Calculated properties

Compound, Symmetry, Functional, Result
TaFeSi, Pnma, r2SCAN meta-GGA, unit cell volume 163.6 Å³; number of atoms in the cell 12
Ge3S4Te2, C2/m, optB88-vdW, unit cell volume (18 atoms) 461.9 Å³
HP2-SiS2, -, r2SCAN meta-GGA, unit cell volume (36 atoms) 817.0 Å³; volume per atom 22.69 Å³
NbW2Al, I4/mmm, PET-OMat-S (machine-learned potential), unit cell volume 130.6 Å³; number of atoms in the cell 8
Ba2CuO2I, P21/m, r²SCAN+rVV10, unit cell volume (Z = 4) 669.1 Å³
LiCrGe2O6, P21/c, rVV10, unit cell volume (Z = 4) 447.6 Å³
Li4VF7, F-43m, r²SCAN+U, unit cell volume (Z = 4) 567.8 Å³
NaZnPO4, P21/c, r²SCAN+rVV10, unit cell volume 374.9 Å³; number of atoms in the cell 28
rhombohedral Al4C3, -, r2SCAN meta-GGA, unit cell volume (hexagonal axes) 240.0 Å³; number of atoms in the cell 21
D022 TaAl3, -, HISS, unit cell volume 124.3 Å³; number of atoms in the cell 8
Cu2HgSnSe2Te2, C2, r2SCAN meta-GGA, unit cell volume 438.1 Å³; number of atoms in the cell 16
CoNiCu3Al5, P4mm, r2SCAN meta-GGA, unit cell volume (10 atoms) 123.5 Å³
Co2B2O3Se3, P3, r²SCAN+rVV10, unit cell volume (Z = 8) 1182 Å³
Sc2O2BrI, P4mm, DFT-LDA, unit cell volume 109.8 Å³; number of atoms in the cell 6
K2CuAuCl6, P21, r²SCAN+rVV10, unit cell volume 492.8 Å³; number of atoms in the cell 20
Te, Pm-3m, r2SCAN meta-GGA, unit cell volume 32.48 Å³; number of atoms in the cell 1